Within MACE-MPA-0 (machine-learned potential), the titanium cobalt germanide Ti4Co7Ge6 (space group #229) is found to have a unit-cell volume of 450.3 Å³ and a number of formula units Z of 2.
intermetallic Ta3AgAu2 (space group #12) was studied in PBEsol, where its unit-cell volume equals 203.2 Å³, its number of formula units Z equals 2 and its volume per atom equals 16.93 Å³.
LuB6 (space group Pm-3m) was studied in r²SCAN+rVV10, where its unit cell volume (7 atoms) equals 67.09 Å³ and its volume per atom equals 9.585 Å³.
LaRhP (space group I41md) was studied in r2SCAN, where its unit cell volume (Z = 4) equals 246.7 Å³.
Within BLYP, the lanthanum ruthenium rhodium boride LaRu2RhB2 (space group #65) is found to have a cell volume (12 atoms) of 172.8 Å³.
intermetallic TaRuFeTl (space group #216) was studied in PBEsol, where its cell volume (Z = 4) equals 243.0 Å³ and its volume per atom equals 15.19 Å³.
Within PET-MAD-S 1.6 (machine-learned potential), BAl2As3 (space group P3m1) is found to have a unit cell volume of 119.2 Å³ and a number of formula units Z of 1.
the copper platinum chromium sulfide CuPt3CrS5 (space group #2) was studied in r²SCAN+rVV10, where its cell volume (80 atoms) equals 1405 Å³ and its volume per atom equals 17.56 Å³.